First-principles data

We ran LDA on K3Sr3P2Sb [No. 189] and found that its conventional cell volume (Z = 1) is 273.9 Å³.

When lead(II) zirconate [No. 167] is calculated with PBEsol, the conventional cell volume (hexagonal axes, Z = 6) is 419.1 Å³.

We ran r²SCAN on Ga3AlN2As2 [No. 25] and found that its conventional cell volume is 129.9 Å³ and its number of formula units Z is 1.

We ran r²SCAN on intermetallic GdURu2 [No. 123] and found that its conventional cell volume is 79.20 Å³ and its number of atoms in the cell is 4.